Crystal, Symmetry, expt., Functional, Remark, net magnetization [μB/atom]
K2Mn3S4, #13, -, r2SCAN, -, 0.00
Sc3Zr2Pt3, #193, -, r2SCAN, the magnetic order is undecided, 0.00
FeCu3Al6, #156, -, r2SCAN, -, 0.00
Fe3Si, #225, "saturation moment per atom = 1.21 μB (D0_3 (AlFe3 type), 6.5 K)", r2SCAN+SOC, -, 1.66
PrSCl, #129, -, WC, -, 0.67
U2SbTe, R-3m, -, r2SCAN+rVV10, -, 1.48
Eu2Pb, #62, -, r2SCAN, -, 0.00
Mn2ZrAl, #225, -, r2SCAN, -, 1.42